1. Ti2IrIn intermetallic (P4/mmm, tetragonal): r2SCAN conventional cell volume (Z = 1) 68.36 Å³, volume per atom 17.09 Å³
2. C15 LaRu2 (Fd-3m, cubic): r²SCAN+D4 conventional cell volume (24 atoms) 449.5 Å³
3. defect chalcopyrite HgGa2S4 (I-4): r²SCAN+rVV10 conventional cell volume (Z = 2) 313.3 Å³
4. Ca2CdO3 (C2/c): SevenNet-l3i5 (machine-learned potential) conventional cell volume 335.1 Å³, number of atoms in the cell 24